L10 VIr (P4/mmm) by PBEsol+DMFT → electronic heat capacity coefficient 6.612 mJ/(mol K²)
(100) Ni5 Pt2 surface (C2/m), 7.9 Å slab by PBEsol+DMFT → electronic heat capacity coefficient 123.90 mJ/(mol K²)
Fe2 La1 Si1, thin (11-20)-oriented layer, around 8 Å in thickness, indices relative to the ordered structure's axes, outermost Fe exchanged for Os by PBEsol+DMFT → electronic heat capacity coefficient 35.112 mJ/(mol K²)
Co2 La2 Si1 Sn1 (P4mm) by PBEsol+DMFT → electronic heat capacity coefficient 48.666 mJ/(mol K²)
Ir2 La1 Sc1 Ti1 (I-4m2) by PBEsol+DMFT → electronic heat capacity coefficient 9.275 mJ/(mol K²)
Hf2 N1 Ti1 (Cmmm) by PBEsol+DMFT → electronic heat capacity coefficient 6.592 mJ/(mol K²)
Cr3 Ge2 Ta3 (R32) by PBEsol+DMFT → electronic heat capacity coefficient 13.672 mJ/(mol K²)
Ru5Ni3Ir3Co (Imm2) by PBEsol+DMFT → electronic heat capacity coefficient 50.87 mJ/(mol K²)
Al5 Fe4 Ir1 (P4/mmm), +1.6% biaxial strain in (001), no Poisson relaxation by PBEsol+DMFT → electronic heat capacity coefficient 50.26 mJ/(mol K²)
Ni2 Se3 (R-3m) by PBEsol+DMFT → electronic heat capacity coefficient 6.820 mJ/(mol K²)
Cr1 Mo1 P2 (P-3m1), superlattice with a 1 + 1 repeat by PBEsol+DMFT → electronic heat capacity coefficient 7.344 mJ/(mol K²)
Al1 Cr4 Mo1 (F-43m), uniaxially strained by -0.75% along [110] by PBEsol+DMFT → electronic heat capacity coefficient 10.788 mJ/(mol K²)
GdNi2Al5 (C2/m) by PBEsol+DMFT (remark: doubtful: differences from other cells or methods may come from unequal k-meshes, smearings or other settings) → electronic heat capacity coefficient 6.344 mJ/(mol K²)
Mo1 Nb1 S2 Se2 (Amm2) by PBEsol+DMFT → electronic heat capacity coefficient 7.728 mJ/(mol K²)
Sc2RuNi (Fm-3m) by PBEsol+DMFT → electronic heat capacity coefficient 4.832 mJ/(mol K²)
AlB2-type TiB2 by PBEsol+DMFT → electronic heat capacity coefficient 1.074 mJ/(mol K²); vs experiment: Sommerfeld coefficient 1.08 mJ/(mol K²)